Calculated properties

compound	space group	case	method	remark	result
CaO3Sr2	P-3m1	-	r²SCAN	-	position of the strongest infrared absorption band 231 cm⁻¹; absolute infrared intensity of the most intense band 2610 km/mol; infrared intensity sum 3925 km/mol; max. polar LO freq. 505 cm⁻¹
CoGaIO6	P-31c	-	r²SCAN	-	electron eff. mass (ab plane) 0.42 m_e; effective electron mass in the c direction 0.46 m_e
GaMgMn	P2_1/m	-	r²SCAN	-	crystal density 4.80 g/cm^3
Rb2Sb2SrTl	Pmc2_1	-	r2SCAN+rVV10	-	Sr 4d PDOS at E_F (states/eV/Sr atom) 0.068; Tl 6s PDOS at E_F (states/eV/Tl atom) 0.20; Tl 6p PDOS at E_F (states/eV/Tl atom) 0.089; Sb 5s PDOS at E_F (states/eV/Sb atom) 0.015; Sb 5p PDOS at E_F (states/eV/Sb atom) 0.23
niobium pentoxide (110) covered by nickel(111)	-	-	r2SCAN+rVV10 with HSE06 band edges	-	Schottky barrier height for electrons 1.10 eV
Al4CdSSb4	R3m	vacant Sb site (VSb), at (0, 0, 0.95), Wyckoff 3a	HSE06	further charges may be stable	(+/3+) thermodynamic transition level above the valence band edge 0.11 eV; (+/3+) thermodynamic transition level below the conduction band edge 1.24 eV; (−/+) thermodynamic transition level above the valence band edge 0.73 eV; (−/+) thermodynamic transition level below the conduction band edge 0.62 eV
CuMgVO4	Cmcm	Mo on V's site	r2SCAN with HSE06 band edges	further charges may be stable	zero-phonon line for hole capture in charge state 0 1.74 eV; Franck–Condon shift for hole capture at charge 0 0.52 eV; mean phonon energy E_ph for capture of a hole by the 0 charge state 70 meV; lower limit of the Huang-Rhys parameter for hole capture at q = 0 7.5; classical barrier for nonradiative hole capture in charge state 0 0.71 eV; emission maximum assuming radiative hole capture by a center of charge 0 1.22 eV
GeSrZn	P6_3/mmc	-	r²SCAN	-	mean Bader charge on strontium atoms 1.40 e; mean Bader charge on zinc atoms -0.17 e; mean Bader charge on germanium atoms -1.22 e